CdInSeI [R3m]
functional: r²SCAN+rVV10
magnetic moment: 0.00 μB/atom

ZnSeO3 [P2_1/c], at 300 K
functional: DFT-r2SCAN
lattice thermal conductivity: 3.0 W/(m K)
isotopically pure lattice thermal conductivity: 3.0 W/(m K)
lattice thermal conductivity in 100 nm grains: 2.2 W/(m K)
lattice thermal diffusivity: 1.3 mm²/s
isochoric heat capacity: 2.24 MJ/(m³ K)
heat capacity weighted anharmonic linewidth percent of frequency: 3.2